First-principles data

We ran PBEsol on Ag3BiSe4 (space group P-43m) and found that its cell volume V (Z = 1) is 218.6 Å³. When Tb3FeAlS7 (space group #173) is calculated with r2SCAN, the volume of the unit cell (Z = 2) is 494.2 Å³.